r²SCAN predicts that iron cobalt germanide (Fe2CoGe) [F-43m] has a bulk modulus of 179 GPa.